1. orthorhombic Bi₂Pd₃As (Cmc2₁): r2SCAN ω_p 3.60 eV, √⟨v_F²⟩ 5.07 ×10⁵ m/s, ρλ 20.7 ×10⁻¹⁶ Ω m², lowest free-carrier plasma energy 2.88 eV, ħω_p (max) 4.01 eV, figure of merit ρλ along the optimal transport axis 17.4 ×10⁻¹⁶ Ω m²
2. monoclinic La₆NTe₅ (C2/m): r²SCAN+rVV10 average interband ε₂ between 800 and 2500 nm 13
3. monoclinic Al₂Cs₃Sb₃ (P2₁/m), chromium substitutional on aluminum (Cr_{Al}): r²SCAN+rVV10 with HSE06 band edges (remark: further charges may be stable) number of unpaired spins in charge state +1 2, number of unpaired spins in charge state 0 3, number of unpaired spins in charge state -1 4
4. rhombohedral Ga₄HgAs₄Se (R3m), holes: r²SCAN with spin–orbit coupling (remark: The undoped crystal's own electrons and holes change the coefficient by 10 μV/K or more up to 10¹⁸ per cm³ at 600 K and up to 10¹⁹ at 900 K, and the second set's often at heavier doping and lower temperature too. Those values, of which some even have their sign reversed, hang on the gap, and on giving electrons and holes the same relaxation time. r2SCAN usually makes a gap too narrow. HSE06 gives these bands a gap of 0.90 eV) absolute Seebeck coefficient S(T = 900 K) at doping level N = 1e+19 cm⁻³ 370 uV/K, absolute Seebeck coefficient S(T = 900 K) at doping level N = 1e+20 cm⁻³ 220 uV/K, absolute Seebeck coefficient S(T = 900 K) at doping level N = 1e+21 cm⁻³ 97 uV/K
5. orthorhombic AlMn₂Nd₂GeSi₂ (Amm2): r2SCAN average volume per atom 19.5 Å3/atom
6. monoclinic Al₈Rh₅Ir (P2/m), +1.5% biaxial strain parallel to (001): PET-OMat-S (machine-learned potential) strain-induced change in total energy 5.211 meV per atom, average of the two in-plane principal stresses (tension taken as positive) 3.633 GPa
7. tetragonal SnMnAg₂Te₄ (I4̄2m): r²SCAN+rVV10 principal component of the electric field gradient at the silver site -2.07 ×10²¹ V/m², Ag quadrupolar asymmetry parameter η_Q 0.02, principal component of the electric field gradient at the manganese site 1.24 ×10²¹ V/m², Mn quadrupolar asymmetry parameter η_Q 0.02, absolute value of the nuclear quadrupole coupling constant of manganese 9.90 MHz, highest Mn NQR frequency 2.97 MHz
8. monoclinic CuAu₃Fe (C2/c): HSE06 (remark: doubtful: it includes the strain energy of another functional's geometry) E_form -0.03 eV atom⁻¹
9. cubic ordered Ga₀.₂₅Al₀.₇₅Sb (P4̄3m): r²SCAN+rVV10 principal component of the electric field gradient at the gallium site 0.00 ×10²¹ V/m², principal component of the electric field gradient at the aluminum site 0.00 ×10²¹ V/m², principal component of the electric field gradient at the antimony site 6.49 ×10²¹ V/m², Sb quadrupolar asymmetry parameter η_Q 0.00, absolute value of the nuclear quadrupole coupling constant of antimony 85.1 MHz, highest Sb NQR frequency 25.5 MHz
10. Ce2CuS4 (P21/m): r2SCAN density of states at the Fermi energy 0.49 per eV per atom
11. rhombohedral PtCoF₆ (R3̄), +1.6% (101̄0) biaxial strain, out-of-plane dimension fixed: r2SCAN net magnetic moment μ 0.38 Bohr magnetons per atom
12. tetragonal FeMoV₂ (P4/mmm), copper substitutional on iron (Cu_{Fe}), site fraction 1/8: r²SCAN+rVV10 (remark: doubtful: the reference from which the result counts may be unsound) substitution energy 0.39 eV
13. 1T-lithium titanium disulfide (P3̄m1): r2SCAN computed electronic band gap 0.00 eV
14. C15 Rh₂Lu (Fd3̄m), (311) facet, top layer Rh, then Lu: r2SCAN workfunction 4.07 eV
15. tetragonal Ru₂SrGe₂ (I4/mmm): r2SCAN resistivity temperature coefficient α at 300 K 0.36 % per K, electrical resistivity at 77 K 4.4 micro-ohm cm, 300 K resistivity of a 8 nm line along the most conductive of the three axes 48 micro-ohm cm, current-weighted electron mean free path at 300 K 11 nm, Drude momentum relaxation time at 300 K 22 fs, Wiedemann–Franz estimate of κ_e at T = 300 K 26 W/mK
16. rhombohedral ordered ZnS₀.₂Se₀.₆Te₀.₂ (R3m): PET-MAD-S 1.6 (machine-learned potential) K_0 60 GPa
17. tetragonal AuPtTaMg (I4̄m2): PBEsol average volume per atom 16.4 Å3/atom
18. AgCrTaS4 (Imma): r2SCAN principal component of the electric field gradient at the silver site 1.86 ×10²¹ V/m², Ag quadrupolar asymmetry parameter η_Q 0.42, principal component of the electric field gradient at the chromium site 1.83 ×10²¹ V/m², Cr quadrupolar asymmetry parameter η_Q 0.77, absolute value of the nuclear quadrupole coupling constant of chromium 6.64 MHz, highest Cr NQR frequency 3.64 MHz
19. tetragonal CuPbF₄ (I4/mcm): r²SCAN+U mean atoms-in-molecules (AIM) basin volume for Pb 19.9 Å^3, mean atoms-in-molecules (AIM) basin volume for Cu 11.0 Å^3, mean atoms-in-molecules (AIM) basin volume for F 14.2 Å^3
20. monoclinic Cd₃Cu₂Br₈ (C2/m): HSE06 computed electronic band gap 2.90 eV
21. Na3WO3F3 (R3), -1.2% uniaxial strain along [0001]: r2SCAN average volume per atom 13.1 Å3/atom
22. cubic WPaBa₂O₆ (Fm3̄m): HSE06 computed minimum direct band gap 1.63 eV
23. orthorhombic IrTbGe₂ (Immm): r2SCAN DOS(E_F) (with SOC) 0.29 per eV per atom
24. NiAs-type SnIr, temperature: 600 K: r2SCAN (remark: metallic, and in good metals electrons carry most of the heat; by r2SCAN, their part is 75 W/(m K) at 300 K; the lattice part leaves out scattering by electrons, so may be too high) phononic part of the thermal conductivity for heat flow along the crystallographic a axis 2.5 W/mK, b-axis lattice thermal conductivity 2.5 W/mK, lattice thermal conductivity along the c axis 4.9 W/mK